With r2SCAN+rVV10, we obtain for Y2ScNi2Bi5 (R-3m) a cell volume V (hexagonal axes, Z = 3) of 768.9 Å³.

With PET-MAD-S 1.6 (machine-learned potential), we obtain for BaMgAg (I4/mmm) a cell volume V (Z = 4) of 374.1 Å³.

Calculations on Ba2VO4 (I4/mmm) with HSE03 yield a cell volume V (14 atoms) of 210.9 Å³.

Calculations on Ba7Ca2 (P-31m) with r2SCAN yield a cell volume V (9 atoms) of 564.1 Å³.

With r2SCAN, we obtain for Pt2PdNiSi4 (Pm) a cell volume V (Z = 1) of 113.9 Å³ and a volume per atom of 14.24 Å³.

Calculations on V3Ru4Zn (R-3m) with N12 yield a cell volume V (hexagonal axes, 24 atoms) of 315.5 Å³.

Calculations on GaS (R-3m) with LDA yield a cell volume V (hexagonal axes) of 250.4 Å³ and a number of formula units Z of 6.

Calculations on GeIrSe (P21) with r2SCAN+rVV10 yield a cell volume V (12 atoms) of 214.3 Å³.

Calculations on Zr2SnH4 (I4/mcm) with r2SCAN yield a cell volume V of 308.8 Å³ and a number of formula units Z of 4.

With PBEsol, we obtain for AuBiW2O8 (I-4) a cell volume V of 320.2 Å³ and a number of atoms in the cell of 24.

With HSE06, we obtain for chromium disilicide (Fddd) a cell volume V of 273.8 Å³, a number of formula units Z of 8 and a volume per atom of 11.41 Å³.

Calculations on Pt2AgSn4 (R-3m) with r2SCAN yield a cell volume V (hexagonal axes, 21 atoms) of 466.2 Å³.

Calculations on Sc2Ag4Cu2B (I4/mmm) with r2SCAN+SOC yield a cell volume V of 288.4 Å³ and a number of formula units Z of 2.

With LDA, we obtain for Nb4CN3 (Cmmm) a cell volume V of 169.6 Å³ and a number of formula units Z of 2.

Calculations on ZrIrSi (Pnma) with mBEEF yield a cell volume V (12 atoms) of 188.4 Å³.

With PBE, we obtain for Cs2LiGaCl6 (P4/mmm) a cell volume V (10 atoms) of 287.2 Å³.